{"formula": "Mn₃ZnO₇", "sg": "R-3, no. 148", "xc": "r2SCAN+U and HSE06", "optical dielectric constant": 5.68, "ε_ion": 6.92, "refractive index": 2.38, "linear birefringence": 0.752, "below-bandgap Fresnel reflectance": 0.167, "electronic polarisability [Å³ per formula unit]": 17.1}
{"formula": "TiK₂S₃", "sg": "C2/c, no. 15", "xc": "HSE06", "optical dielectric constant": 4.46, "refractive index": 2.11, "linear birefringence": 0.514, "below-bandgap Fresnel reflectance": 0.128, "electronic polarisability [Å³ per formula unit]": 19.9}
{"formula": "rhombohedral perovskite CsGeI₃", "xc": "r2SCAN", "optical dielectric constant": 6.74}
{"formula": "PdSiSe₃", "sg": "C2/m, no. 12", "xc": "HSE06", "optical dielectric constant": 7.38, "refractive index": 2.72, "linear birefringence": 0.824, "below-bandgap Fresnel reflectance": 0.213, "electronic polarisability [Å³ per formula unit]": 19.4}
{"formula": "Ba6ZrO8", "sg": "Fm-3m", "xc": "r2SCAN", "optical dielectric constant": 3.67, "ε_ion": 20.1, "refractive index": 1.92, "linear birefringence": 0.000, "below-bandgap Fresnel reflectance": 0.099, "electronic polarisability [Å³ per formula unit]": 35.2}
{"formula": "WAg₂Se₄", "sg": "I-42m, no. 121", "xc": "HSE06", "optical dielectric constant": 6.42, "refractive index": 2.53, "linear birefringence": 0.139, "below-bandgap Fresnel reflectance": 0.188, "electronic polarisability [Å³ per formula unit]": 28.6}
{"formula": "LaNb3O9", "sg": "C2/m", "xc": "r2SCAN", "remark": "has imaginary modes", "optical dielectric constant": 5.40, "refractive index": 2.32, "linear birefringence": 0.065, "below-bandgap Fresnel reflectance": 0.159, "electronic polarisability [Å³ per formula unit]": 26.1, "highest longitudinal-optic (LO) polar mode frequency [cm^-1]": 973}
{"formula": "RuInF₆", "sg": "R-3, no. 148", "xc": "HSE06", "optical dielectric constant": 2.56, "refractive index": 1.60, "linear birefringence": 0.023, "below-bandgap Fresnel reflectance": 0.053, "electronic polarisability [Å³ per formula unit]": 8.76}
{"formula": "Hf₂Sc₂O₇", "sg": "C2/m, no. 12", "xc": "r2SCAN", "optical dielectric constant": 3.74, "ε_ion": 9.99, "refractive index": 1.93, "linear birefringence": 0.063, "below-bandgap Fresnel reflectance": 0.101, "electronic polarisability [Å³ per formula unit]": 18.1}
{"formula": "TiO₅S", "sg": "C2/c, no. 15", "xc": "r2SCAN", "remark": "has imaginary modes", "optical dielectric constant": 3.92, "refractive index": 1.98, "linear birefringence": 0.278, "below-bandgap Fresnel reflectance": 0.108, "electronic polarisability [Å³ per formula unit]": 9.90, "highest longitudinal-optic (LO) polar mode frequency [cm^-1]": 1326}
{"formula": "orthorhombic SiS₂", "sg": "Ibam, no. 72", "xc": "r2SCAN and r2SCAN+rVV10", "optical dielectric constant": 3.93, "ε_ion": 1.14, "refractive index": 1.98, "linear birefringence": 0.359, "below-bandgap Fresnel reflectance": 0.109, "electronic polarisability [Å³ per formula unit]": 8.61}
{"formula": "CoCu₂SiO₅", "sg": "C2/m, no. 12", "xc": "r2SCAN+U and HSE06", "optical dielectric constant": 3.60, "ε_ion": 4.75, "refractive index": 1.90, "linear birefringence": 0.081, "below-bandgap Fresnel reflectance": 0.096, "electronic polarisability [Å³ per formula unit]": 11.4}
{"formula": "AgBa₂TeO₆", "sg": "I4/m, no. 87", "xc": "r2SCAN and HSE06", "optical dielectric constant": 5.38, "ε_ion": 12.5, "refractive index": 2.32, "linear birefringence": 0.416, "below-bandgap Fresnel reflectance": 0.158, "electronic polarisability [Å³ per formula unit]": 20.9}
{"formula": "Ba2AgO3", "sg": "Immm", "xc": "r2SCAN shifted to the HSE06 gap", "optical dielectric constant": 17.9, "Δn (long-wavelength limit)": 4.669, "double refraction for 589 nm light": 2.294, "photon energy at which the direct absorption coefficient reaches 1 μm⁻¹ [eV]": 1.31, "calculated offset of the absorption onset above the band gap [eV]": 0.06}
{"formula": "RbAl(SO4)2", "sg": "P-3m1", "xc": "HSE06", "optical dielectric constant": 2.23, "refractive index": 1.49, "linear birefringence": 0.007, "below-bandgap Fresnel reflectance": 0.039, "electronic polarisability [Å³ per formula unit]": 12.0}
{"formula": "MgGaAlSe4", "sg": "I-4", "xc": "r2SCAN and r2SCAN+rVV10", "optical dielectric constant": 5.41, "ε_ion": 2.61, "refractive index": 2.33, "linear birefringence": 0.052, "below-bandgap Fresnel reflectance": 0.159, "electronic polarisability [Å³ per formula unit]": 25.0}
{"formula": "MoTa₁₂O₃₃", "sg": "C2, no. 5", "xc": "r2SCAN", "optical dielectric constant": 4.54, "ε_ion": 26.2, "refractive index": 2.13, "linear birefringence": 0.046, "below-bandgap Fresnel reflectance": 0.130, "electronic polarisability [Å³ per formula unit]": 82.0}
{"formula": "CrGaO₃", "sg": "C2/c, no. 15", "xc": "HSE06", "optical dielectric constant": 4.09, "refractive index": 2.02, "linear birefringence": 0.107, "below-bandgap Fresnel reflectance": 0.114, "electronic polarisability [Å³ per formula unit]": 6.38}
{"formula": "SrCaLaSbO6", "sg": "Pc", "xc": "r2SCAN", "optical dielectric constant": 3.81, "ε_ion": 13.1, "refractive index": 1.95, "linear birefringence": 0.026, "below-bandgap Fresnel reflectance": 0.104, "electronic polarisability [Å³ per formula unit]": 16.3}
{"formula": "Ti₂MnMgO₆", "sg": "R3, no. 146", "xc": "r2SCAN+U and HSE06", "optical dielectric constant": 4.62, "ε_ion": 14.7, "refractive index": 2.15, "linear birefringence": 0.206, "below-bandgap Fresnel reflectance": 0.133, "electronic polarisability [Å³ per formula unit]": 13.8}
{"formula": "LuCsS₂", "sg": "R-3m, no. 166", "xc": "HSE06", "optical dielectric constant": 4.59, "refractive index": 2.14, "linear birefringence": 0.099, "below-bandgap Fresnel reflectance": 0.132, "electronic polarisability [Å³ per formula unit]": 14.2}
{"formula": "EuPS₃", "sg": "P2₁/c, no. 14", "xc": "HSE06", "optical dielectric constant": 4.95, "refractive index": 2.22, "linear birefringence": 0.031, "below-bandgap Fresnel reflectance": 0.144, "electronic polarisability [Å³ per formula unit]": 15.8}
{"formula": "CaO3", "sg": "Aea2", "xc": "r2SCAN", "optical dielectric constant": 3.01, "ε_ion": 5.79, "refractive index": 1.73, "linear birefringence": 0.072, "below-bandgap Fresnel reflectance": 0.072, "electronic polarisability [Å³ per formula unit]": 4.61}
{"formula": "NaK₃Si₄", "sg": "P2₁/c, no. 14", "xc": "r2SCAN", "optical dielectric constant": 5.53, "ε_ion": 4.31, "refractive index": 2.35, "linear birefringence": 0.079, "below-bandgap Fresnel reflectance": 0.163, "electronic polarisability [Å³ per formula unit]": 35.3}
{"formula": "Ag₃YTe₃", "sg": "R-3, no. 148", "xc": "HSE06", "optical dielectric constant": 9.34, "refractive index": 3.06, "linear birefringence": 0.203, "below-bandgap Fresnel reflectance": 0.257, "electronic polarisability [Å³ per formula unit]": 33.3}
{"formula": "CrSbS₄", "sg": "C2/m, no. 12", "xc": "r2SCAN+rVV10 and PBEsol+U", "optical dielectric constant": 9.67, "ε_ion": 4.77, "refractive index": 3.11, "linear birefringence": 0.803, "below-bandgap Fresnel reflectance": 0.264, "electronic polarisability [Å³ per formula unit]": 22.4}
{"formula": "ThCu₂K₂S₄", "sg": "C2/m, no. 12", "xc": "r2SCAN", "optical dielectric constant": 5.33, "ε_ion": 5.60, "refractive index": 2.31, "linear birefringence": 0.460, "below-bandgap Fresnel reflectance": 0.157, "electronic polarisability [Å³ per formula unit]": 29.4}
{"formula": "SrTa2V2O11", "sg": "Cm", "xc": "r2SCAN", "remark": "has imaginary modes", "optical dielectric constant": 4.17, "refractive index": 2.04, "linear birefringence": 0.137, "below-bandgap Fresnel reflectance": 0.117, "electronic polarisability [Å³ per formula unit]": 29.1, "highest longitudinal-optic (LO) polar mode frequency [cm^-1]": 1045}
{"formula": "MgCaBaAs₂", "sg": "Cmc2₁, no. 36", "xc": "HSE06", "optical dielectric constant": 7.95, "refractive index": 2.82, "linear birefringence": 0.034, "below-bandgap Fresnel reflectance": 0.227, "electronic polarisability [Å³ per formula unit]": 23.3}
{"formula": "MnNiLa₂O₆", "sg": "P2₁/c, no. 14", "xc": "r2SCAN+U and HSE06", "optical dielectric constant": 5.73, "ε_ion": 17.2, "refractive index": 2.39, "linear birefringence": 0.032, "below-bandgap Fresnel reflectance": 0.169, "electronic polarisability [Å³ per formula unit]": 17.1}
{"formula": "SrTeS3", "sg": "Pna21", "xc": "HSE06", "optical dielectric constant": 6.17, "refractive index": 2.48, "linear birefringence": 0.031, "below-bandgap Fresnel reflectance": 0.181, "electronic polarisability [Å³ per formula unit]": 20.2}
{"formula": "HfTiO4", "sg": "P21212", "xc": "r2SCANh", "optical dielectric constant": 5.17, "lowest Γ-point optical vibrational wavenumber [cm^-1]": 103, "top of the phonon spectrum at Γ with the LO–TO correction applied [cm^-1]": 814}